Sc2BiTe [Pbcm], (100) surface | DFT (r2SCAN) | surface energy: 0.8 J m-2
TiNi$_{2}$Cu [#59], (100) surface, terminated by TiNi$_{2}$Cu over TiNi$_{2}$Cu | DFT (r2SCAN) | surface energy: 2.1 J m-2